First-principles data

[r2SCAN] AcPt3Zn2 (P6/mmm, no. 191): energy above hull (E_hull) = 0.0 meV per atom, cohesive energy = 4.85 eV atom⁻¹, Fermi-level density of states = 0.32 per eV per atom, Sommerfeld constant without mass enhancement = 4.56 mJ/(mol K²), mass density = 14.13 g/cc, SOC-corrected formation energy = -0.911 eV atom⁻¹
[r2SCAN] La5NiGa2 (Pbam, no. 55): energy above hull (E_hull) = 25 meV per atom, cohesive energy = 4.17 eV atom⁻¹, Fermi-level density of states = 0.94 per eV per atom, Sommerfeld constant without mass enhancement = 17.68 mJ/(mol K²), mass density = 6.38 g/cc
[r2SCAN] CaPd2Zn10 (Fmmm, no. 69): energy above hull (E_hull) = 64 meV per atom, cohesive energy = 2.21 eV atom⁻¹, Fermi-level density of states = 0.35 per eV per atom, Sommerfeld constant without mass enhancement = 10.8 mJ/(mol K²), mass density = 7.36 g/cc
[r2SCAN] Th3Al2C2 (I4/mmm, no. 139): energy above hull (E_hull) = 5 meV per atom, cohesive energy = 6.20 eV atom⁻¹, Fermi-level density of states = 0.30 per eV per atom, Sommerfeld constant without mass enhancement = 4.97 mJ/(mol K²), mass density = 8.71 g/cc, SOC-corrected formation energy = -0.462 eV atom⁻¹
[r2SCAN] Ti2AsN (R3m, no. 160): energy above hull (E_hull) = 107 meV per atom, cohesive energy = 5.65 eV atom⁻¹, Fermi-level density of states = 0.16 per eV per atom, Sommerfeld constant without mass enhancement = 1.48 mJ/(mol K²), mass density = 5.98 g/cc
[r2SCAN] Ti2Ni2Sn (P4/mbm, no. 127): energy above hull (E_hull) = 43 meV per atom, cohesive energy = 4.85 eV atom⁻¹, Fermi-level density of states = 0.55 per eV per atom, Sommerfeld constant without mass enhancement = 6.45 mJ/(mol K²), mass density = 7.48 g/cc, SOC-corrected formation energy = -0.465 eV atom⁻¹
[r2SCAN] Sr3BO5 (I4/mcm, no. 140): energy above hull (E_hull) = 97 meV per atom, cohesive energy = 5.67 eV atom⁻¹, Fermi-level density of states = 0.44 per eV per atom, Sommerfeld constant without mass enhancement = 9.36 mJ/(mol K²), mass density = 4.96 g/cc
[r2SCAN+rVV10] RbPTeSe3 (C2/m, no. 12): energy above hull (E_hull) = 20 meV per atom, cohesive energy = 3.02 eV atom⁻¹, Fermi-level density of states = 0.30 per eV per atom, Sommerfeld constant without mass enhancement = 4.26 mJ/(mol K²), mass density = 4.57 g/cc, SOC-corrected formation energy = -0.520 eV atom⁻¹
[r2SCAN] CaRu3B2 (P6/mmm): energy above hull (E_hull) = 59 meV per atom, cohesive energy = 5.85 eV atom⁻¹, Fermi-level density of states = 0.66 per eV per atom, Sommerfeld constant without mass enhancement = 9.36 mJ/(mol K²), mass density = 7.66 g/cc
[r2SCAN] Sr4Rh3C5 (C2/m, no. 12): energy above hull (E_hull) = 0.0 meV per atom, cohesive energy = 5.38 eV atom⁻¹, Fermi-level density of states = 0.26 per eV per atom, Sommerfeld constant without mass enhancement = 7.2 mJ/(mol K²), mass density = 5.23 g/cc
[r2SCAN] Cr3NiIr4 (I4/mmm): energy above hull (E_hull) = 26 meV per atom, cohesive energy = 5.64 eV atom⁻¹, Fermi-level density of states = 1.00 per eV per atom, Sommerfeld constant without mass enhancement = 18.88 mJ/(mol K²), mass density = 15.41 g/cc, SOC-corrected formation energy = -0.198 eV atom⁻¹
[r2SCAN] Ba4Rh3O10 (P21/c, no. 14): energy above hull (E_hull) = 0.0 meV per atom, cohesive energy = 5.11 eV atom⁻¹, Fermi-level density of states = 0.26 per eV per atom, Sommerfeld constant without mass enhancement = 10.2 mJ/(mol K²), mass density = 6.65 g/cc
[r2SCAN] Ni3Pd3Sn2 (Pmmm, no. 47): energy above hull (E_hull) = 63 meV per atom, cohesive energy = 4.36 eV atom⁻¹, Fermi-level density of states = 0.39 per eV per atom, Sommerfeld constant without mass enhancement = 7.44 mJ/(mol K²), mass density = 10.6 g/cc, SOC-corrected formation energy = -0.265 eV atom⁻¹
[r2SCAN+rVV10] InSb2Te4 (R-3m, no. 166): energy above hull (E_hull) = 37 meV per atom, cohesive energy = 2.80 eV atom⁻¹, Fermi-level density of states = 0.45 per eV per atom, Sommerfeld constant without mass enhancement = 7.35 mJ/(mol K²), mass density = 6.49 g/cc, SOC-corrected formation energy = -0.184 eV atom⁻¹
[r2SCAN] FePd9Au2 (P4/mmm): energy above hull (E_hull) = 9 meV per atom, cohesive energy = 4.14 eV atom⁻¹, Fermi-level density of states = 0.89 per eV per atom, Sommerfeld constant without mass enhancement = 25.3 mJ/(mol K²), mass density = 12.85 g/cc, SOC-corrected formation energy = -0.106 eV atom⁻¹
[r2SCAN] Pd2Cu5Ag2 (C2/m): energy above hull (E_hull) = 64 meV per atom, cohesive energy = 3.74 eV atom⁻¹, Fermi-level density of states = 0.28 per eV per atom, Sommerfeld constant without mass enhancement = 5.94 mJ/(mol K²), mass density = 10.17 g/cc
[r2SCAN+U] NiIr2O6 (P42/mnm, no. 136): energy above hull (E_hull) = 0.0 meV per atom, Fermi-level density of states = 0.29 per eV per atom, Sommerfeld constant without mass enhancement = 6.21 mJ/(mol K²), mass density = 9.59 g/cc, SOC-corrected formation energy = -1.079 eV atom⁻¹
[r2SCAN+rVV10] KPdI6 (C2/m): energy above hull (E_hull) = 102 meV per atom, cohesive energy = 2.20 eV atom⁻¹, Fermi-level density of states = 0.61 per eV per atom, Sommerfeld constant without mass enhancement = 11.44 mJ/(mol K²), mass density = 5.09 g/cc, SOC-corrected formation energy = -0.445 eV atom⁻¹
[r2SCAN] Ba2PtSn2 (C2/m, no. 12): energy above hull (E_hull) = 88 meV per atom, cohesive energy = 4.08 eV atom⁻¹, Fermi-level density of states = 0.51 per eV per atom, Sommerfeld constant without mass enhancement = 6.00 mJ/(mol K²), mass density = 7.24 g/cc, SOC-corrected formation energy = -0.816 eV atom⁻¹
[r2SCAN] Zr3RhCu2 (P4/mmm, no. 123): energy above hull (E_hull) = 64 meV per atom, cohesive energy = 5.40 eV atom⁻¹, Fermi-level density of states = 0.77 per eV per atom, Sommerfeld constant without mass enhancement = 10.86 mJ/(mol K²), mass density = 8.01 g/cc
[r2SCAN] Sc4RhPd2Zn (R-3m, no. 166): energy above hull (E_hull) = 13 meV per atom, cohesive energy = 4.72 eV atom⁻¹, Fermi-level density of states = 0.56 per eV per atom, Sommerfeld constant without mass enhancement = 10.64 mJ/(mol K²), mass density = 6.58 g/cc
[r2SCAN] Ti3TaCo4 (R-3m, no. 166): energy above hull (E_hull) = 13 meV per atom, cohesive energy = 5.46 eV atom⁻¹, Fermi-level density of states = 0.69 per eV per atom, Sommerfeld constant without mass enhancement = 13.04 mJ/(mol K²), mass density = 8.54 g/cc, SOC-corrected formation energy = -0.347 eV atom⁻¹
[r2SCAN] La8AgIn2 (Immm, no. 71): energy above hull (E_hull) = 57 meV per atom, cohesive energy = 3.83 eV atom⁻¹, Fermi-level density of states = 1.07 per eV per atom, Sommerfeld constant without mass enhancement = 27.8 mJ/(mol K²), mass density = 6.76 g/cc
[r2SCAN] Mg6Rh5Ag (Cmmm, no. 65): energy above hull (E_hull) = 0.0 meV per atom, cohesive energy = 3.82 eV atom⁻¹, Fermi-level density of states = 0.39 per eV per atom, Sommerfeld constant without mass enhancement = 11.0 mJ/(mol K²), mass density = 7.02 g/cc
[r2SCAN+rVV10] CsRbAs (Pmma, no. 51): energy above hull (E_hull) = 48 meV per atom, cohesive energy = 2.02 eV atom⁻¹, Fermi-level density of states = 0.35 per eV per atom, Sommerfeld constant without mass enhancement = 2.49 mJ/(mol K²), mass density = 3.80 g/cc
[r2SCAN] Y4Ir13Si9 (Pmmn, no. 59): energy above hull (E_hull) = 0.0 meV per atom, cohesive energy = 6.88 eV atom⁻¹, Fermi-level density of states = 0.35 per eV per atom, Sommerfeld constant without mass enhancement = 21.6 mJ/(mol K²), mass density = 12.65 g/cc, SOC-corrected formation energy = -1.047 eV atom⁻¹
[r2SCAN] YHfCu2 (P4/mmm, no. 123): energy above hull (E_hull) = 59 meV per atom, cohesive energy = 4.72 eV atom⁻¹, Fermi-level density of states = 0.79 per eV per atom, Sommerfeld constant without mass enhancement = 7.44 mJ/(mol K²), mass density = 8.75 g/cc, SOC-corrected formation energy = -0.154 eV atom⁻¹
[r2SCAN] Sr2Pt4AgGe3 (P-4m2, no. 115): energy above hull (E_hull) = 40 meV per atom, cohesive energy = 4.83 eV atom⁻¹, Fermi-level density of states = 0.45 per eV per atom, Sommerfeld constant without mass enhancement = 10.6 mJ/(mol K²), mass density = 10.59 g/cc, SOC-corrected formation energy = -0.717 eV atom⁻¹
[r2SCAN] Ti6MnCu (I4/mmm, no. 139): energy above hull (E_hull) = 62 meV per atom, cohesive energy = 4.42 eV atom⁻¹, Fermi-level density of states = 0.83 per eV per atom, Sommerfeld constant without mass enhancement = 15.68 mJ/(mol K²), mass density = 5.46 g/cc
[r2SCAN] V6InGe (Pm-3, no. 200): energy above hull (E_hull) = 67 meV per atom, cohesive energy = 4.44 eV atom⁻¹, Fermi-level density of states = 0.88 per eV per atom, Sommerfeld constant without mass enhancement = 16.64 mJ/(mol K²), mass density = 6.89 g/cc
[r2SCAN] Ba2SrAu (Cmcm): energy above hull (E_hull) = 24 meV per atom, cohesive energy = 2.74 eV atom⁻¹, Fermi-level density of states = 0.94 per eV per atom, Sommerfeld constant without mass enhancement = 8.88 mJ/(mol K²), mass density = 5.03 g/cc, SOC-corrected formation energy = -0.421 eV atom⁻¹
[r2SCAN] NbVW2 (F-43m, no. 216): energy above hull (E_hull) = 30 meV per atom, cohesive energy = 6.81 eV atom⁻¹, Fermi-level density of states = 0.82 per eV per atom, Sommerfeld constant without mass enhancement = 7.72 mJ/(mol K²), mass density = 13.53 g/cc, SOC-corrected formation energy = -0.038 eV atom⁻¹